First-principles data

* Ba2In2O5 (barium indium oxide) [No. 121]: DFT (r2SCAN) V_zz at the Ba nucleus 7.92 ×10²¹ V/m², EFG asymmetry parameter η at the Ba site 0.13, magnitude of the Ba quadrupole coupling constant 45.2 MHz, highest Ba NQR frequency 22.7 MHz, V_zz at the In nucleus 12.1 ×10²¹ V/m², EFG asymmetry parameter η at the In site 0.97
* Ca2ZrPt4Ge3 [P-4m2]: DFT (r2SCAN) V_zz at the Ca nucleus -0.71 ×10²¹ V/m², EFG asymmetry parameter η at the Ca site 0.36, magnitude of the Ca quadrupole coupling constant 0.698 MHz, highest Ca NQR frequency 0.148 MHz, V_zz at the Zr nucleus 3.30 ×10²¹ V/m², EFG asymmetry parameter η at the Zr site 0.00
* KTlMoCl6 [No. 163]: r2SCAN+U+rVV10 V_zz at the K nucleus 1.16 ×10²¹ V/m², EFG asymmetry parameter η at the K site 0.00, magnitude of the K quadrupole coupling constant 1.70 MHz, highest K NQR frequency 0.849 MHz, V_zz at the Tl nucleus 4.77 ×10²¹ V/m², EFG asymmetry parameter η at the Tl site 0.00
* CaYCu2Si2 [No. 164]: DFT (r2SCAN) V_zz at the Cu nucleus 5.17 ×10²¹ V/m², EFG asymmetry parameter η at the Cu site 0.00, magnitude of the Cu quadrupole coupling constant 27.5 MHz, highest Cu NQR frequency 13.8 MHz, V_zz at the Si nucleus -0.49 ×10²¹ V/m², EFG asymmetry parameter η at the Si site 0.00
* Sc6Au2ON [No. 225]: DFT (r2SCAN) V_zz at the N nucleus 0.00 ×10²¹ V/m²
* LiRaBS3 [P21/c]: DFT (r2SCAN) V_zz at the Li nucleus -0.042 ×10²¹ V/m², EFG asymmetry parameter η at the Li site 0.31, magnitude of the Li quadrupole coupling constant 0.041 MHz, highest Li NQR frequency 0.021 MHz, V_zz at the Ra nucleus 4.91 ×10²¹ V/m², EFG asymmetry parameter η at the Ra site 0.78
* TaFeP [No. 62]: DFT (r2SCAN) V_zz at the Ta nucleus -13.1 ×10²¹ V/m², EFG asymmetry parameter η at the Ta site 0.44, magnitude of the Ta quadrupole coupling constant 1002 MHz, highest Ta NQR frequency 210 MHz, V_zz at the Fe nucleus 2.01 ×10²¹ V/m², EFG asymmetry parameter η at the Fe site 0.81
* CaZrSe3 (calcium zirconium selenide) [No. 194]: r2SCAN+rVV10 V_zz at the Ca nucleus 1.37 ×10²¹ V/m², EFG asymmetry parameter η at the Ca site 0.00, magnitude of the Ca quadrupole coupling constant 1.35 MHz, highest Ca NQR frequency 0.290 MHz, V_zz at the Zr nucleus -6.14 ×10²¹ V/m², EFG asymmetry parameter η at the Zr site 0.00
* Li3ScCd4 [No. 123]: DFT (r2SCAN) V_zz at the Sc nucleus 0.76 ×10²¹ V/m², EFG asymmetry parameter η at the Sc site 0.00, magnitude of the Sc quadrupole coupling constant 4.06 MHz, highest Sc NQR frequency 0.871 MHz
* michenerite (BiPdTe): r2SCAN+rVV10 V_zz at the Bi nucleus 54.2 ×10²¹ V/m², EFG asymmetry parameter η at the Bi site 0.00, magnitude of the Bi quadrupole coupling constant 553 MHz, highest Bi NQR frequency 92.1 MHz, V_zz at the Pd nucleus -0.74 ×10²¹ V/m², EFG asymmetry parameter η at the Pd site 0.00
* TiFeZn [No. 107]: DFT (r2SCAN) V_zz at the Zn nucleus -3.11 ×10²¹ V/m², EFG asymmetry parameter η at the Zn site 0.00, magnitude of the Zn quadrupole coupling constant 9.18 MHz, highest Zn NQR frequency 2.76 MHz
* BaCuO2 (barium cuprate) [No. 194]: r2SCAN+U V_zz at the Ba nucleus 13.0 ×10²¹ V/m², EFG asymmetry parameter η at the Ba site 0.03, magnitude of the Ba quadrupole coupling constant 74.1 MHz, highest Ba NQR frequency 37.1 MHz, V_zz at the Cu nucleus 19.5 ×10²¹ V/m², EFG asymmetry parameter η at the Cu site 0.22
* IrHBr4 [No. 15]: r2SCAN+rVV10 V_zz at the H nucleus 0.42 ×10²¹ V/m², EFG asymmetry parameter η at the H site 0.08, magnitude of the H quadrupole coupling constant 0.029 MHz, highest H NQR frequency 0.022 MHz
* C12H8CdI2N2 [C2/c]: r2SCAN+rVV10 V_zz at the I nucleus -22.9 ×10²¹ V/m², EFG asymmetry parameter η at the I site 0.67, magnitude of the I quadrupole coupling constant 380 MHz, highest I NQR frequency 106 MHz
* TaNiZn [Pmma]: DFT (r2SCAN) V_zz at the Ta nucleus -9.29 ×10²¹ V/m², EFG asymmetry parameter η at the Ta site 0.75, magnitude of the Ta quadrupole coupling constant 712 MHz, highest Ta NQR frequency 143 MHz, V_zz at the Ni nucleus 2.02 ×10²¹ V/m², EFG asymmetry parameter η at the Ni site 0.59
* Cr4OF11 [No. 1]: r2SCAN+U V_zz at the O nucleus -11.4 ×10²¹ V/m², EFG asymmetry parameter η at the O site 0.95, magnitude of the O quadrupole coupling constant 7.03 MHz, highest O NQR frequency 1.88 MHz
* Sr4Ca3Ag [No. 123]: DFT (r2SCAN) V_zz at the Ag nucleus -1.39 ×10²¹ V/m², EFG asymmetry parameter η at the Ag site 0.00
* LaAg2GaSn [No. 129]: DFT (r2SCAN) V_zz at the La nucleus 5.15 ×10²¹ V/m², EFG asymmetry parameter η at the La site 0.00, magnitude of the La quadrupole coupling constant 25.6 MHz, highest La NQR frequency 5.49 MHz, V_zz at the Ga nucleus -4.99 ×10²¹ V/m², EFG asymmetry parameter η at the Ga site 0.00
* Ti5VS10 [No. 2]: DFT (r2SCAN) V_zz at the V nucleus -0.63 ×10²¹ V/m², EFG asymmetry parameter η at the V site 0.29, magnitude of the V quadrupole coupling constant 0.787 MHz, highest V NQR frequency 0.167 MHz
* Ag3Sn [No. 44]: DFT (r2SCAN) V_zz at the Sn nucleus 6.11 ×10²¹ V/m², EFG asymmetry parameter η at the Sn site 0.94
* BaPb3Te4 [No. 65]: r2SCAN+rVV10 V_zz at the Ba nucleus -0.98 ×10²¹ V/m², EFG asymmetry parameter η at the Ba site 0.17, magnitude of the Ba quadrupole coupling constant 5.58 MHz, highest Ba NQR frequency 2.80 MHz
* Ta5Sn2Si [I4/mcm]: DFT (r2SCAN) V_zz at the Sn nucleus 13.7 ×10²¹ V/m², EFG asymmetry parameter η at the Sn site 0.34, V_zz at the Si nucleus 3.59 ×10²¹ V/m², EFG asymmetry parameter η at the Si site 0.00
* Au2GaAlSe4 [No. 82]: r2SCAN+rVV10 V_zz at the Ga nucleus -0.60 ×10²¹ V/m², EFG asymmetry parameter η at the Ga site 0.00, magnitude of the Ga quadrupole coupling constant 2.49 MHz, highest Ga NQR frequency 1.25 MHz, V_zz at the Al nucleus -0.167 ×10²¹ V/m², EFG asymmetry parameter η at the Al site 0.00
* CoFeAlO4 [P41]: r2SCAN+U V_zz at the Al nucleus 0.31 ×10²¹ V/m², EFG asymmetry parameter η at the Al site 0.18, magnitude of the Al quadrupole coupling constant 1.10 MHz, highest Al NQR frequency 0.329 MHz